compound & space group & case & functional & frequency below which heat is carried (50%) [cm-1] & frequency below which heat is carried (90%) [cm-1] \\
\hline
rhombohedral Sr$_{3}$LaNb$_{3}$O$_{12}$ & R3 & T = 300 K & r²SCAN & 61 & 166 \\
GaAl2P3 & Cc & at 300 K & r²SCAN & 60 & 160 \\
Ba2V3O9 & P21 & at 300 K & r2SCAN+U & 40 & 393 \\
tetragonal FeGa$_{3}$ & P4$_{2}$/mnm & T = 300 K & r²SCAN & 51 & 162 \\
tetragonal BaSr$_{2}$GaO$_{4}$F & I4/mcm & T = 600 K & r²SCAN & 57 & 245 \\
trigonal SrGeIrO$_{6}$ & P-31c & T = 600 K & r²SCAN & 65 & 148 \\
orthorhombic CsSmZnTe$_{3}$ & Cmcm & T = 300 K & r2SCAN+rVV10 & 33 & 84 \\
monoclinic LaDy$_{3}$S$_{6}$ & P2$_{1}$/m & T = 300 K & r²SCAN & 43 & 101 \\
triclinic K$_{6}$Pb$_{2}$O$_{5}$ & P-1 & T = 300 K & r²SCAN & 26 & 92 \\
baddeleyite-type TaON & - & T = 600 K & r²SCAN & 92 & 311 \\
trigonal Bi$_{2}$Te$_{3}$ & P-3m1 & T = 300 K & r2SCAN+rVV10 & 25 & 86 \\
orthorhombic MgCuP & Pnma & T = 300 K & r²SCAN & 57 & 223 \\
CaIn2O4 & Cmcm & at 600 K & r²SCAN & 74 & 274 \\
rhombohedral BiCdO$_{3}$ & R3 & T = 300 K & r²SCAN & 37 & 113 \\
CrPSeS3 & C2/m & at 300 K & r2SCAN+rVV10 & 48 & 112 \\
tetragonal ordered Mg$_{0.5}$Zn$_{0.5}$Te & P-4m2 & T = 300 K & r2SCAN+rVV10 & 31 & 72 \\